Computed values

KRbSiF2Cl4 (Cm) by SevenNet-0 (machine-learned potential) → unit-cell volume 475.4 Å³, number of atoms in the cell 18
VW2 (I4/mmm, No. 139) by DFT (r2SCAN) → unit-cell volume 89.57 Å³, number of formula units Z 2
LiTlMg2Te3 (P3m1, No. 156) by r2SCAN+rVV10 → unit-cell volume (7 atoms) 220.2 Å³
VFe4Co (P3m1, No. 156) by DFT (r2SCAN) → unit-cell volume 71.40 Å³, number of atoms in the cell 6, volume per atom 11.90 Å³
chalcopyrite MgGeP2 by PET-OMAD-S (machine-learned potential) → unit-cell volume (Z = 4) 351.1 Å³, volume per atom 21.94 Å³
In2AsBi (P-4m2, No. 115) by DFT (LDA) → unit-cell volume 100.0 Å³, number of formula units Z 1, volume per atom 25.01 Å³
K2CdZnF6 (Fm-3m) by PET-MAD-S 1.6 (machine-learned potential) → unit-cell volume 595.4 Å³, number of formula units Z 4
U2O2Cl5 (Cmmm) by MACE-MPA-0 (machine-learned potential) → unit-cell volume 494.1 Å³, number of atoms in the cell 18
LiAlCo4Se8 (F-43m, No. 216) by DFT (PBEsol) → unit-cell volume 1018 Å³, number of formula units Z 4
LiTlCdO3 (P21/m) by DFT (r2SCAN) → unit-cell volume (12 atoms) 148.8 Å³, volume per atom 12.40 Å³
Mg3Y2Hf (P4/mmm, No. 123) by MACE-MPA-0 (machine-learned potential) → unit-cell volume (Z = 1) 152.0 Å³
LaHfPt2Ge2 (P-3m1, No. 164) by DFT (r2SCAN) → unit-cell volume (6 atoms) 120.1 Å³
Rb4IBr3F4 (Amm2, No. 38) by DFT (PBEsol) → unit-cell volume 650.2 Å³, number of atoms in the cell 24
GaAl7N8 (Cm, No. 8) by DFT (r2SCAN) → unit-cell volume (32 atoms) 337.0 Å³
AlN (F-43m, No. 216) by DFT (r2SCAN) → unit-cell volume (8 atoms) 83.32 Å³
cubic ZrO2 (Fm-3m) by B3LYP → unit-cell volume 133.9 Å³, number of atoms in the cell 12, volume per atom 11.16 Å³
SeO2Cl2 (Fdd2, No. 43) by HSE06+D3(BJ) → unit-cell volume (Z = 8) 915.1 Å³
ThPd2H2 (P6/mmm) by DFT (r2SCAN) → unit-cell volume (Z = 1) 67.84 Å³
IrPtRh4Co6 (P1, No. 1) by DFT (r2SCAN) → unit-cell volume (Z = 1) 153.1 Å³, volume per atom 12.76 Å³
La4PdTe3 (Cmmm, No. 65) by r2SCAN+rVV10 → unit-cell volume (16 atoms) 520.5 Å³
Na2MnI5Br (I4mm) by PET-OMat-S (machine-learned potential) → unit-cell volume 756.0 Å³, number of atoms in the cell 18
InGaAl3As5 (Imm2, No. 44) by DFT (r2SCAN) → unit-cell volume 477.8 Å³, number of formula units Z 2
In2AlGaP3As (Pmm2) by SevenNet-0+D3(BJ) (machine-learned potential) → unit-cell volume 186.4 Å³, number of formula units Z 1
WNi3Zn2 (P4/mmm) by DFT (r2SCAN) → unit-cell volume 72.43 Å³, number of formula units Z 1